Task: estimate the r2SCAN result for orthorhombic NaYbSiO4 (space group Pnma) (calculated at 600 K).
Answer: median free path (heat carriers) 17 nm, median speed (heat carriers) 2.8 km/s and median lifetime (heat carriers) 6.2 ps

Q: What does r2SCAN give for orthorhombic LaCrSe3 (space group Pnma) (calculated at 300 K)?
A: The median free path (heat carriers) is 19 nm, the median speed (heat carriers) is 2.2 km/s and the median lifetime (heat carriers) is 8.6 ps.

Task: estimate the r2SCAN+U result for monoclinic BiNi2BP2O10 (space group P21/m) (calculated at 300 K).
Answer: median free path (heat carriers) 33 nm, median speed (heat carriers) 3.0 km/s and median lifetime (heat carriers) 11 ps

Task: estimate the r2SCAN result for cubic HfFeIrAl (space group F-43m) (calculated at 600 K).
Answer: median free path (heat carriers) 53 nm, median speed (heat carriers) 2.8 km/s and median lifetime (heat carriers) 17 ps

Task: estimate the r2SCAN result for hexagonal MgCrN2 (space group P63/mmc) (calculated at 600 K).
Answer: median free path (heat carriers) 20 nm, median speed (heat carriers) 5.3 km/s and median lifetime (heat carriers) 3.7 ps

Q: What does r2SCAN give for α-rhodium(III) oxide (calculated at 300 K)?
A: The median free path (heat carriers) is 170 nm, the median speed (heat carriers) is 3.7 km/s and the median lifetime (heat carriers) is 40 ps.

Task: estimate the r2SCAN result for monoclinic Mg2VO3(PO4) (space group Cm) (calculated at 300 K).
Answer: median free path (heat carriers) 14 nm, median speed (heat carriers) 3.8 km/s and median lifetime (heat carriers) 3.1 ps

Q: What does r2SCAN give for tetragonal CuGaGeS4 (space group I-4) (calculated at 600 K)?
A: The median free path (heat carriers) is 64 nm, the median speed (heat carriers) is 2.8 km/s and the median lifetime (heat carriers) is 23 ps.

Task: estimate the r2SCAN result for Ba3Si6O9N4 (space group P3) (at 300 K).
Answer: median free path (heat carriers) 42 nm, median speed (heat carriers) 2.7 km/s and median lifetime (heat carriers) 11 ps

Task: estimate the r2SCAN+rVV10 result for monoclinic Sr3B2Se6 (space group C2/c) (calculated at 300 K).
Answer: median free path (heat carriers) 17 nm, median speed (heat carriers) 2.0 km/s and median lifetime (heat carriers) 7.4 ps

Q: What does r2SCAN give for trigonal IrGe4 (space group P3121) (calculated at 300 K)?
A: The median free path (heat carriers) is 80 nm, the median speed (heat carriers) is 2.5 km/s and the median lifetime (heat carriers) is 24 ps.

Q: What does r2SCAN+rVV10 give for rhombohedral Sr2SeS (space group R-3m) (calculated at 600 K)?
A: The median free path (heat carriers) is 17 nm, the median speed (heat carriers) is 2.3 km/s and the median lifetime (heat carriers) is 6.6 ps.